{"formula": "CsClF6", "sg": "No. 148", "xc": "PET-MAD-S 1.6 (machine-learned potential)", "unit cell volume (hexagonal axes) [Å³]": 405.2, "number of formula units Z": 3, "volume per atom [Å³]": 16.88}
{"formula": "C18H16B2F8N4", "sg": "No. 2", "xc": "r²SCAN+rVV10", "volume of the conventional unit cell (48 atoms) [Å³]": 448.8}